Calculated properties

Formula, Symmetry, Functional, Result
BaHo2BeO5, P4/mbm, r2SCAN, mass density 8.29 g/cc; energy above the convex hull of competing phases 183 meV atom⁻¹
Nb2Se, P4/nmm, vdW-DF-cx, mass density 7.92 g/cc; energy above the convex hull of competing phases 14 meV atom⁻¹; DOS(EF) 0.63 per eV per atom